Calculated properties

SrMg2Zn6 in Immm by DFT-r2SCAN -> energy above the hull (EAH) 103 meV atom⁻¹, E_coh 1.67 eV atom⁻¹, density of states at the Fermi level 0.38 per eV per atom, band-structure Sommerfeld coefficient γ_band 8.01 mJ/(mol K²), ρ 4.80 g/cm^3
RhPdAs, (100) film, about 8 Å thick (on the ordered crystal's own axes), with Cu for the outermost Rh by PBEsol+DMFT -> Sommerfeld coefficient γ 5.109 mJ/(mol K²)
Mg5In in P-62m by DFT-r2SCAN -> energy above the hull (EAH) 17 meV atom⁻¹, E_coh 1.88 eV atom⁻¹, density of states at the Fermi level 0.46 per eV per atom, band-structure Sommerfeld coefficient γ_band 6.54 mJ/(mol K²), ρ 2.91 g/cm^3
Ni2Pd6Pt in C2/m by DFT-r2SCAN -> energy above the hull (EAH) 31 meV atom⁻¹, E_coh 4.41 eV atom⁻¹, density of states at the Fermi level 0.90 per eV per atom, band-structure Sommerfeld coefficient γ_band 19.08 mJ/(mol K²), ρ 12.36 g/cm^3, formation energy per atom including spin-orbit coupling -0.011 eV atom⁻¹
BaNi2Ga5 in Immm by PBEsol+DMFT at 600 K with a fixed double counting -> DMFT magnetic-ion character of the band-edge states (lesser of the two edge values, 0 if there is no gap or a broad band defines it) 0.00 %, electronic heat capacity coefficient by DMFT 6.32 mJ/(mol K²)
BaBi in C2/m by r²SCAN+rVV10 -> energy above the hull (EAH) 59 meV atom⁻¹, E_coh 3.43 eV atom⁻¹, density of states at the Fermi level 0.18 per eV per atom, band-structure Sommerfeld coefficient γ_band 0.84 mJ/(mol K²), ρ 6.92 g/cm^3, formation energy per atom including spin-orbit coupling -1.048 eV atom⁻¹
BaSrTe4 in P4/nbm by r²SCAN+rVV10 -> CV,m at 50 K 89.4 J/(mol K), CV,m at 100 K 127.8 J/(mol K), CV,m at 200 K 143.4 J/(mol K), CV,m at 298 K 147.0 J/(mol K), CV,m at 600 K 148.8 J/(mol K), CV,m at 1000 K 149.4 J/(mol K)
Ru2CoAl3 in P4/mmm, (101) face, slab thickness = 5.6 Å by PBEsol+DMFT -> Sommerfeld coefficient γ 24.570 mJ/(mol K²)
BaCaZn2 in P4/mmm by DFT-r2SCAN -> energy above the hull (EAH) 59 meV atom⁻¹, E_coh 1.94 eV atom⁻¹, density of states at the Fermi level 0.75 per eV per atom, band-structure Sommerfeld coefficient γ_band 7.04 mJ/(mol K²), ρ 4.43 g/cm^3
In2(HPO3)3 in P6_3/m by DFT-r2SCAN -> CV,m at 50 K 56 J/(mol K), CV,m at 100 K 116 J/(mol K), CV,m at 200 K 197 J/(mol K), CV,m at 298 K 250 J/(mol K), CV,m at 600 K 338 J/(mol K), CV,m at 1000 K 382 J/(mol K)
LiUO2(AsO4)·4H2O in P4/n by r²SCAN+rVV10 -> vibrational entropy at 50 K 34 J/(mol K), vibrational entropy at 100 K 99 J/(mol K), vibrational entropy at 200 K 227 J/(mol K), vibrational entropy at 298 K 334 J/(mol K), vibrational entropy at 600 K 580 J/(mol K), vibrational entropy at 1000 K 792 J/(mol K)
InHf2(PO4)3 in R-3c by DFT-r2SCAN -> CV,m at 50 K 76 J/(mol K), CV,m at 100 K 148 J/(mol K), CV,m at 200 K 243 J/(mol K), CV,m at 298 K 302 J/(mol K), CV,m at 600 K 391 J/(mol K), CV,m at 1000 K 425 J/(mol K)
MgY3N in Pm-3m by PET-OMAD-S (machine-learned potential) -> wavenumber of the lowest-lying optical phonon at the Brillouin zone centre (negative if imaginary) 123.5 cm-1, average linear thermal expansion coefficient at 300 K 11.30 ×10⁻⁶ K⁻¹, average Grüneisen parameter at 300 K 1.494, heat capacity Cp at 300 K 116.25 J/(mol K), standard entropy at 298.15 K 153.80 J/(mol K)
Ta2FeIr3 in Cmmm, in the unit cell of V2FeIr3 by PBEsol+DMFT -> Sommerfeld coefficient γ 8.934 mJ/(mol K²)
Ag3Zn2Al6 in R-3m by DFT-r2SCAN -> energy above the hull (EAH) 35 meV atom⁻¹, E_coh 3.00 eV atom⁻¹, density of states at the Fermi level 0.31 per eV per atom, band-structure Sommerfeld coefficient γ_band 8.0 mJ/(mol K²), ρ 5.80 g/cm^3
Pd7Pt2Bi2 in Imm2 by DFT-r2SCAN -> energy above the hull (EAH) 22 meV atom⁻¹, E_coh 4.22 eV atom⁻¹, density of states at the Fermi level 0.73 per eV per atom, band-structure Sommerfeld coefficient γ_band 19.0 mJ/(mol K²), ρ 13.54 g/cm^3, formation energy per atom including spin-orbit coupling -0.119 eV atom⁻¹